DFT results

rock-salt barium sulphide by GW (G0W0 from PBE) => calculated E_g (direct) 3.530 eV [experiment: smallest direct gap 3.94 eV (NaCl type, single crystal, 2 K, direct gap at X point)]
ordered In0.5Al0.5N (No. 156), biaxially strained by -0.8% in the (0001) plane by HSE06@PBE => calculated E_g (direct) 2.012 eV [experiment: In0.5Al0.5N (alloy, wurtzite, P63mc): optical gap 2.56 eV (film, sputtered on sapphire, degenerate n-type 10^20-10^21 cm-3, Burstein-Moss shifted)]
ZrSiC2 (R3m) by mBJ => calculated E_g (direct) 1.525 eV
Ruddlesden-Popper strontium orthotitanate by GGA-PBEsol => calculated E_g (direct) 2.124 eV